| crystal | space group | theory | result |
|---|---|---|---|
| orthorhombic Sr2AuN | #63 | r2SCAN meta-GGA | EFG V_zz (N) -0.67 ×10²¹ V/m²; magnitude of e²qQ/h at the N site 0.333 MHz; highest pure quadrupole resonance frequency of nitrogen 0.267 MHz |
| tetragonal ScRhGaAl4 | #123 | r2SCAN meta-GGA | avg. Bader charge (Sc) 1.35 e; avg. Bader charge (Rh) -4.60 e; avg. Bader charge (Ga) -1.31 e; avg. Bader charge (Al) 1.14 e |
| BiSc2TaO8 | Imm2 | r2SCAN+rVV10 | calculated band-gap energy 1.5 eV |
| monoclinic ZrTi2Mn9 | #12 | r2SCAN meta-GGA | avg. Bader charge (Zr) 1.44 e; avg. Bader charge (Ti) 1.20 e; avg. Bader charge (Mn) -0.43 e |